First-principles data

compound  case  theory  electrons' deformation potential [eV]
chalcopyrite AgGaTe2  -  strained cells' levels (r2SCAN, without spin-orbit coupling)  6.3
chalcopyrite MgSnSb2  temperature: 600, bands: hse06, carriers: electrons, doping: 19  strained cells' levels (r2SCAN, without spin-orbit coupling)  2.7